DFT results

Al3BN2P2 (P-4m2), +1.6% biaxial strain in the (001) plane | TASK | calculated bandgap energy: 1.3 eV
BaCa3Mg4P4H4 (I4mm) | WC | calculated bandgap energy: 1.1 eV
PbCdNiF$_6$ (P-31c) | DFT-HSE06 | calculated bandgap energy: 5.3 eV
CaAu$_2$ (Imma) | r2SCAN+D3(BJ) | calculated bandgap energy: 0.0 eV
CdMn2Cl6 (P-31m) | DFT-HSE06 | calculated bandgap energy: 4.8 eV
Am$_3$O$_4$Br (Cmcm) | DFT-HSE06 | calculated bandgap energy: 2.6 eV
Cu$_6$MnTaTe$_8$ (P-4m2) | DFT-HSE06 | calculated bandgap energy: 0.2 eV
BaSrAsI (R3m) | rSCAN | calculated bandgap energy: 1.7 eV